KCuOF2 (P4/mmm)
functional: DFT (r2SCAN)
cell volume: 62.45 Å³
number of formula units Z: 1
volume per atom: 12.49 Å³

TlCuMnBr₆ (P312, trigonal)
functional: r2SCAN+U+rVV10
cell volume (9 atoms): 243.9 Å³

PtPdSn₄ (P4/mmm, tetragonal)
functional: PET-OMAD-S (machine-learned potential)
cell volume (6 atoms): 134.1 Å³
volume per atom: 22.34 Å³

Ir₃Ni₂Cu (P3m1, trigonal)
functional: DFT (r2SCAN)
cell volume: 77.23 Å³
number of atoms in the cell: 6

Tl2IBr3 (Ibam)
functional: r2SCAN+rVV10
cell volume: 930.2 Å³
number of atoms in the cell: 24
volume per atom: 38.76 Å³

CdZn2SeTe2 (Cm)
functional: DFT (r2SCAN)
cell volume (12 atoms): 342.0 Å³

lithium niobate (LiNbO₃) (C2/m, monoclinic)
functional: DFT (LDA)
cell volume (20 atoms): 227.6 Å³
volume per atom: 11.38 Å³

SbAlO₃ (Pm-3m, cubic)
functional: DFT (PBEsol)
cell volume (Z = 1): 51.48 Å³

SrCaLa₄C₂Sn₂ (I4/mmm, tetragonal)
functional: DFT (PBEsol)
cell volume: 540.3 Å³
number of atoms in the cell: 20
volume per atom: 27.01 Å³

CePt₃ (Pm-3m, cubic)
functional: DFT (r2SCAN)
cell volume: 71.28 Å³
number of atoms in the cell: 4

YPO4 (I41/amd)
functional: DFT (PBEsol)
cell volume (24 atoms): 245.3 Å³

Ta5Ni2 (I4/mmm)
functional: DFT (r2SCAN)
cell volume (Z = 2): 222.5 Å³
volume per atom: 15.89 Å³